Simulation summary

When trigonal lithium hexafluorozirconate is calculated with DFT-r2SCAN, the hole mass (in the ab plane) is 10 m_e and the hole mass (along c) is 5.3 m_e.